Simulation summary

crystal; theory; result
Pt6Si5(001) (P21/m)/NbSb2(10-1) (C2/m); r²SCAN+rVV10; "work of interfacial separation 1.92 J/m²; shortest interatomic distance across the interface 2.64 angstrom; work function difference (Pt6Si5 minus NbSb2) 0.237 eV"
Fm-3m LaSe(100) on P63/mmc Ru(10-10); r²SCAN+rVV10; "work of interfacial separation 3.03 J/m²; shortest interatomic distance across the interface 2.52 angstrom; work function difference (LaSe minus Ru) -2.57 eV"
Cmcm YGe(001) on Pnma TiSi(001); r²SCAN+rVV10; "work of interfacial separation 1.75 J/m²; shortest interatomic distance across the interface 2.34 angstrom; work function difference (YGe minus TiSi) -0.655 eV"
TiAlN2(001) (P4/mmm) [rock salt (100)]/Ta(100) (Im-3m); r²SCAN+rVV10; "work of interfacial separation 3.19 J/m²; shortest interatomic distance across the interface 2.33 angstrom; work function difference (TiAlN2 minus Ta) -2.27 eV"